First-principles data

Compound, Space group, Case, Method, "Lattice specific heat Cv at 298 K (harmonic phonons, ML potential) [J/(mol K)]"
Ag6 Ca3 Sn5, "Immm, No. 71", element: Ca, "a learned potential, harmonic, at constant volume, without any electrons' part, on a structure that the potential relaxed and DFT didn't", 340
Cu1 Sb1 Sn2 Te4, "R3m, No. 160", -, "a learned potential, harmonic, at constant volume, without any electrons' part, on a structure that the potential relaxed and DFT didn't", 196.0